First-principles data

With r²SCAN, we obtain for ordered LiTa₀.₂₅Nb₀.₇₅O₃ (space group R3) a largest shear thickness coupling k2 of 47.4 %, a largest clamped film e31f of 4.32 C/m² and a largest harvesting figure of 44.1 GPa.
With r²SCAN, we obtain for Sn₂HgO₂Cl₂ (space group C2/m) an energy of formation of -1.1 eV per atom.
Calculations on K2CrO2 (space group P-3m1) with r2SCAN+rVV10 yield a volume of 19 Å³ per atom.
With GGA-PBEsol, we obtain for a slab cut parallel to the (001) plane of Sc₂Ti₂CBi₂ (with a thickness of about 15 Å, orientation given in the ordered crystal's own axes) a lattice constant a of 4.230 Å, a mean distance to the nearest neighbour of 2.396 Å and a height between the outermost atoms of 11.95 Å.
With MACE-MPA-0 (machine-learned potential), we obtain for BaZnInGa₂ (space group Imm2) an energy of formation of -0.4 eV per atom.
Calculations on GaAl2P3 (space group I-4m2) with HSE yield a calculated band gap of 2.3 eV.
With HSE, we obtain for C₈H₂₂N₈NiO₁₀ (space group P1̄) a calculated band gap of 6.1 eV.
Calculations on Mg₂AgGaTe₄ (space group I4̄2m) with r²SCAN (remark: without LO-TO splitting) yield a top optical phonon of 259 cm⁻¹.
With r2SCAN with HSE06 band edges, we obtain for a Fe dopant on a Ca site in SrCa₅O₆ (space group C2/m) (4h position, fractional coordinates 0, 0.17, 0.5) an emission width at 300 K (hole capture at charge 0) of 0.63 eV.
Calculations on AgPdH3 (space group P63/mmc) with LDA yield a lowest optical phonon at the zone centre (negative if imaginary) of -495.9 cm⁻¹.
Calculations on ordered Sr₀.₂₅Ca₀.₇₅Cl₂ (space group Pm3̄m) with PET-OMat-S (machine-learned potential) yield a shear modulus (Hill average) of 11.75 GPa, a Young's modulus (Hill average) of 31.91 GPa, a highest zone-centre vibration of the computed cell of 219.3 cm⁻¹, a Poisson's ratio (Hill average) of 0.358, a longitudinal speed of sound in a polycrystal of 4.543 km/s and a transverse speed of sound in a polycrystal of 2.139 km/s.
With r²SCAN, we obtain for SrLa2O4 (space group Pnma) a shear modulus of 43.4 GPa, a Young's modulus of 111 GPa, a Poisson ratio of 0.28, a density of 6.11 g/cm³, a hydrostatic bulk modulus of 77.7 GPa and a universal anisotropy index of 0.50.
With r²SCAN, we obtain for ZnPd₃O₇ (space group Pnma) a bulk modulus of 83 GPa.
With r²SCAN, we obtain for Ni₄Rh₅ (space group I4/mmm) a resistivity times mean free path along worst axis of 8.90 ×10⁻¹⁶ Ω m² and a spin polarisation of current of 36 %.
With r2SCAN+rVV10, we obtain for the Ir(100) [Fm3̄m]/Ti₃InN(100) [Pm3̄m] interface a work of separation of 5.80 J/m², a shortest distance across of 2.07 Å and a contact potential of 2.11 eV.
With r2SCAN+rVV10 with HSE06 band edges, we obtain for a F dopant on a S site in anorpiment (diarsenic trisulfide) (Wyckoff position 2i (0.31, 0.78, 0.62), at the chemical potential limit that most favours the defect) a formation energy with Fermi level at valence band top (charge +1) of 0.28 eV, a formation energy with Fermi level at valence band top (charge 0) of 1.21 eV and a formation energy with Fermi level at valence band top (charge -1) of 2.43 eV.